Computed values

r2SCAN+rVV10 predicts that ordered Mg0.8Cd0.2Se [P3m1] has an energy above the convex hull of 17 meV per atom, a cohesive energy per atom of 3.52 eV atom⁻¹ and a density ρ of 3.78 g/cm³. r2SCAN+rVV10 gives RbAgCdTe2 [I-4m2] an energy above the convex hull of 0.0 meV per atom, a cohesive energy per atom of 2.75 eV atom⁻¹, a density ρ of 5.90 g/cm³ and a formation energy with SOC of -0.676 eV atom⁻¹. r2SCAN+U+rVV10 predicts that KCaCoCl5 [C2/c] has an energy above the convex hull of 40 meV per atom and a density ρ of 2.33 g/cm³. r2SCAN meta-GGA predicts that Mg2H3F [Cmcm] has an energy above the convex hull of 20 meV per atom, a cohesive energy per atom of 3.02 eV atom⁻¹ and a density ρ of 1.89 g/cm³. r2SCAN meta-GGA predicts that RbMoO2(AsO4) [Fddd] has an energy above the convex hull of 0.0 meV per atom, a cohesive energy per atom of 4.80 eV atom⁻¹ and a density ρ of 4.03 g/cm³. r2SCAN+rVV10 gives Rb2AcBiSe4 [P2/m] an energy above the convex hull of 11 meV per atom, a cohesive energy per atom of 3.85 eV atom⁻¹, a density ρ of 5.67 g/cm³ and a formation energy with SOC of -1.454 eV atom⁻¹. r2SCAN meta-GGA gives Er2Ti2O5S2 [I4/mmm] (remark: 4f levels left out) an energy above the convex hull of 0.0 meV per atom and a density ρ of 5.96 g/cm³. r2SCAN meta-GGA gives RbK3Mo2O8 [P-3m1] an energy above the convex hull of 53 meV per atom, a cohesive energy per atom of 4.89 eV atom⁻¹ and a density ρ of 3.11 g/cm³. r2SCAN+rVV10 gives Ho(NO3)3 [P2_1/c] (remark: 4f levels left out) an energy above the convex hull of 0.0 meV per atom and a density ρ of 3.74 g/cm³. r2SCAN meta-GGA gives Li3Sr2IrO6 [P-1] an energy above the convex hull of 106 meV per atom, a cohesive energy per atom of 4.74 eV atom⁻¹, a density ρ of 5.37 g/cm³ and a formation energy with SOC of -2.037 eV atom⁻¹. r2SCAN+rVV10 gives FrPH [P1] an energy above the convex hull of 4 meV per atom, a density ρ of 4.30 g/cm³ and a formation energy with SOC of -0.397 eV atom⁻¹. r2SCAN meta-GGA predicts that Rb2TeO4 [C2/m] has an energy above the convex hull of 0.0 meV per atom, a cohesive energy per atom of 3.68 eV atom⁻¹, a density ρ of 4.12 g/cm³ and a formation energy with SOC of -1.507 eV atom⁻¹. r2SCAN+rVV10 gives Na2TlGdI6 [C2] an energy above the convex hull of 19 meV per atom, a cohesive energy per atom of 3.12 eV atom⁻¹, a density ρ of 4.66 g/cm³ and a formation energy with SOC of -1.322 eV atom⁻¹. r2SCAN+rVV10 predicts that Tl2HgZn2I6 [P-1] has an energy above the convex hull of 39 meV per atom, a cohesive energy per atom of 2.19 eV atom⁻¹, a density ρ of 6.06 g/cm³ and a formation energy with SOC of -0.550 eV atom⁻¹. r2SCAN+rVV10 predicts that RbMgAlCl6 [P-31c] has an energy above the convex hull of 53 meV per atom, a cohesive energy per atom of 3.68 eV atom⁻¹ and a density ρ of 2.35 g/cm³. r2SCAN+rVV10 gives Rb3NaPu2Se6 [C2/m] an energy above the convex hull of 0.0 meV per atom, a cohesive energy per atom of 3.85 eV atom⁻¹, a density ρ of 5.56 g/cm³ and a formation energy with SOC of -1.596 eV atom⁻¹.